DFT results

According to PBEsol, ThNi5P2 in Immm has a cell volume (16 atoms) of 209.6 Å³.

At the PBE level, TaSiC2 in P3m1 shows a unit cell volume of 148.4 Å³ and a number of atoms in the cell of 12.

According to PET-OMAD-S (machine-learned potential), Cd2SSe in P3m1 has a unit cell volume of 105.6 Å³ and a number of formula units Z of 1.

According to MACE-MPA-0 (machine-learned potential), IrPtAl3 in P3m1 has a volume of the conventional unit cell (5 atoms) of 80.47 Å³.

At the rev-vdW-DF2 level, Zn3H4O5 in P-3m1 shows a unit-cell volume of 102.9 Å³, a number of formula units Z of 1 and a volume per atom of 8.578 Å³.

According to r2SCAN, TiB in I41/amd has a unit cell volume (16 atoms) of 169.0 Å³.

At the optB86b-vdW level, ZrMo2O8 in C2/m shows a volume of the unit cell (22 atoms) of 326.0 Å³.

At the r²SCAN+U+rVV10 level, Mn(SO4)(OH)·2H2O in P21/c shows a unit cell volume of 506.2 Å³ and a number of formula units Z of 4.